First-principles data

formula & symmetry & case & method & result \\
\hline
ZrNb$_{3}$Fe$_{8}$ & No. 160 & - & r2SCAN meta-GGA & mean Bader charge on zirconium atoms 1.43 e; mean Bader charge on niobium atoms 0.78 e; mean Bader charge on iron atoms -0.47 e \\
HgIn$_{4}$P$_{4}$Se & No. 160 & in the HgIn$_{4}$P$_{4}$S lattice & EV93 & harmonic mean of the directional hole effective masses 0.234 m₀ \\
CaGe$_{2}$Zn$_{2}$ & No. 139 & - & LDA (VWN) & density of states N(E) averaged over approximately E$_{F}$ ± 0.2 eV 0.310 states/eV per atom \\
AgZn$_{3}$GaS$_{5}$ & No. 1 & holes & r2SCAN + SOC & Seebeck coefficient (1e+18 cm⁻³ doping, 900 K) 739 uV/K; Seebeck coefficient (1e+19 cm⁻³ doping, 900 K) 541 uV/K; Seebeck coefficient (1e+20 cm⁻³ doping, 900 K) 344 uV/K; Seebeck coefficient (1e+21 cm⁻³ doping, 900 K) 154 uV/K \\